SrZrO3/La0.5Y0.5LuO3, coherently strained to (001)-oriented SrZr0.25Sn0.75O3
functional: a dielectric-dependent hybrid + SOC
VBO (SrZrO3 relative to La0.5Y0.5LuO3): -1.00 eV
calculated Eg(SrZrO3): 5.91 eV
calculated Eg(La0.5Y0.5LuO3): 6.44 eV

barium iridium sulfide (BaIr4S8) [C2/m, No. 12]
functional: r2SCAN
C11: 168 GPa
C12: 83.0 GPa
C13: 79.7 GPa
C22: 243 GPa
C23: 66.1 GPa
C33: 203 GPa

Al4Zn9Sb4Se9 [I-4, No. 82]
functional: r2SCAN
shear modulus G: 30 GPa
E-modulus: 76 GPa

yttrium gallium arsenide (Y6GaAs2) [P-62m, No. 189]
functional: PBEsol
remark: without LO-TO splitting
highest-frequency Γ mode without LO–TO splitting: 202 cm⁻¹

Sb2Se2Te [R-3m], +2% uniaxial strain along [0001], other dimensions held
functional: rVV10
remark: doubtful: the gap is so narrow that the bands may be inverted
conduction-band effective mass: 0.10 m₀

potassium mercury oxide (K6HgO2) [P-31m, No. 162]
functional: r2SCAN+rVV10
real permittivity ε′ at 633 nm: 0.55
imaginary dielectric function ε2(633 nm): 2.6

MoNi7 [P-6m2], neutral Mo-on-Ni antisite (site 3 of 3), 24-atom cell
functional: r2SCAN
density of states N(E) averaged over approximately EF ± 0.4 eV: 1.250 states/eV per atom

GaPoBr [Pnnm, No. 58]
functional: r2SCAN shifted to the HSE06 gap + SOC
long-wavelength index of refraction: 2.80
high-frequency dielectric constant: 7.84
real part of the complex refractive index at 589 nm: 3.38
Δn (long-wavelength limit): 0.492
Δn(589 nm): 1.030
photon energy hν at the 1 per micron onset of direct absorption: 1.49 eV